compound & symmetry & system & method & remark & result \\
\hline
amorphous Ta54Ti36Hf10 oxide & - & - & r²SCAN+rVV10 & a learned potential made the glass & harmonic lattice specific heat CV at 100 K 0.145 J/g·K; harmonic lattice specific heat CV at 150 K 0.219 J/g·K; harmonic lattice specific heat CV at 200 K 0.277 J/g·K; harmonic lattice specific heat CV at 250 K 0.321 J/g·K; harmonic lattice specific heat CV at 300 K 0.354 J/g·K; harmonic lattice specific heat CV at 400 K 0.398 J/g·K \\
Cd6Te5Se & P31m, trigonal & - & SevenNet-0 (machine-learned potential) & - & ΔHf -0.5 eV atom⁻¹ \\
PdCrSnO6 & P42nm & at 300 K & r2SCAN & - & 50% thermal conductivity accumulation frequency 90 cm-1; 90% thermal conductivity accumulation frequency 193 cm-1 \\
Ti3AlC2(0001)/ZrSe3(001) & - & - & r²SCAN+rVV10 & - & minimum atom–atom distance between film and substrate 2.42 Å; interface dipole barrier 0.06 eV \\
Ca3ZnO & Pm-3m, cubic & - & r2SCAN & - & G 31 GPa; modulus of elasticity in tension 77 GPa \\
CsLiCdTe2 & I-4m2, tetragonal & - & MN15-L & - & me* 0.19 m_0 \\
CoGaTeO6 & P4_2nm, tetragonal & - & r²SCAN+U & - & F_vib(50 K) 81 meV/atom; F_vib(100 K) 80 meV/atom; F_vib(200 K) 75 meV/atom; F_vib(298 K) 63 meV/atom; F_vib(600 K) -6 meV/atom; F_vib(1000 K) -152 meV/atom \\
PtSe2O5 & C2/c & at 300 K & r²SCAN+rVV10 & - & 50% quantile of the κL-weighted phonon frequency distribution for a 100 nm grain size 46 cm-1; 90% quantile of the κL-weighted phonon frequency distribution for a 100 nm grain size 186 cm-1 \\
Sc3Rh2Ga3Ge & P-62m, hexagonal & - & r2SCAN & - & free-carrier plasma frequency 3.55 eV; √⟨v_F²⟩ 3.97 ×10⁵ m/s; electrical resistivity times electron MFP 16.6 ×10⁻¹⁶ Ω m²; minimum plasma frequency 3.39 eV; maximum plasma energy ħω_p 3.84 eV; resistivity–mean free path product along the best axis 16.3 ×10⁻¹⁶ Ω m² \\
BAlAs2 & Pmm2, orthorhombic & ε_biax = +1.5% in the (001) plane & PET-OMat-S+D3(BJ) (machine-learned potential) & - & lowest ω_opt(Γ) (< 0 if imaginary) 60.63 cm-1 \\
TlPt2S3 & P-3m1, trigonal & n-type carriers & r²SCAN with spin–orbit coupling & The undoped crystal's own electrons and holes change the coefficient by 10 μV/K or more up to 10¹⁸ per cm³ at 900 K, and the second set's often at heavier doping and lower temperature too. Those values hang on the gap, and on giving electrons and holes the same relaxation time. r2SCAN usually makes a gap too narrow. HSE06 gives these bands a gap of 1.51 eV & maximum PF/τ at 300 K 30 ×10¹⁰ W/(m K² s); maximum PF/τ at 600 K 57 ×10¹⁰ W/(m K² s); maximum PF/τ at 900 K 69 ×10¹⁰ W/(m K² s) \\
MgMn5Ti(PO4)6 & P1, triclinic & - & r²SCAN+U & - & E_VBM − E_VBM(opposite spin) 0.37 eV; absolute difference between majority- and minority-spin CBM energies 1.36 eV \\